C17H17ClN2O3 (P-1), Cl vacancy, in equilibrium with the phases into which the crystal would decompose by r2SCAN+rVV10 with HSE06 band edges (remark: Its formation energy is below zero at every Fermi level, so either the crystal takes up this defect in bulk, or a competing phase that would limit it isn't listed) => energy of formation for net charge +1 with the electron chemical potential at the VBM 0.34 eV, energy of formation for net charge 0 with the electron chemical potential at the VBM -0.62 eV, energy of formation for net charge -1 with the electron chemical potential at the VBM 1.73 eV
V3Fe (P4/mmm) by DFT (r2SCAN) => CIE L* 82, CIE a* 0.00, CIELAB b* (+ yellow, − blue) 6, C* 6
SrNi2H6 (P6/mmm) by DFT (r2SCAN) => B_0 69 GPa
ordered In0.8Ga0.2P0.6As0.4 (Imm2), -1% isotropic strain within the (001) plane by DFT (r2SCAN) => E_strained − E_unstrained 1.633 meV/atom, half-trace of the in-plane stress tensor (compression negative) -0.989 GPa
FeNi4Pt (C2/m) by DFT (r2SCAN) => V_zz(Fe) 1.08 ×10²¹ V/m², EFG asymmetry (Fe) 0.40
La4Y3S8 (C2/m) by r2SCAN+rVV10 => C11 189 GPa, C12 23.2 GPa, C13 23.6 GPa, C22 186 GPa, C23 23.7 GPa, C33 185 GPa
Ti18Al5Sn7N9 (Cm) by DFT (PBEsol) => volume per atom 14.2 Å^3/atom
V2Nb3MoC4 (P3m1) by DFT (PBEsol) => formation enthalpy -0.25 eV/atom
ZrNb5C5 (C2/m) by DFT (r2SCAN) => calculated energy band gap 0.00 eV
As2Te2S (R-3m) by HSE06 + spin-orbit coupling => undoped electrical conductivity over relaxation time at 600 K 0.0031 ×10¹⁸ per Ω m s, undoped electrical conductivity over relaxation time at 900 K 0.082 ×10¹⁸ per Ω m s
CaBi2HfO6 (R3) by r2SCAN with HSE06 band edges => p-type doping limit above the VBM 1.51 eV, n-type Fermi-level limit below the conduction band edge 1.90 eV
In2SnTe2S3 (P1) by DFT (r2SCAN) => volume per atom 35.5 Å^3/atom
ScAg3Zn8 (P3m1) by DFT (r2SCAN) => B_0 97 GPa
tetragonal scheelite BiVO4, chromium at the vanadium position by hybrid DFT (HSE06) => ε(+1/0) − E_v 1.60 eV, E_c − ε(+1/0) 1.69 eV, ε(0/-1) − E_v 1.64 eV, E_c − ε(0/-1) 1.65 eV
Tl3IrCl6 (P21/c) by r2SCAN+rVV10 => formation enthalpy -1.03 eV/atom
SeF (P1) by r2SCAN and r2SCAN+rVV10 (remark: signs depend on the cell's orientation) => electronic term of the EO tensor element r33 -3.58 pm/V, electronic term of the EO tensor element r51 -3.01 pm/V, electronic term of the EO tensor element r21 5.51 pm/V, electronic term of the EO tensor element r13 -1.59 pm/V, electronic term of the EO tensor element r62 2.99 pm/V, electronic term of the EO tensor element r61 3.12 pm/V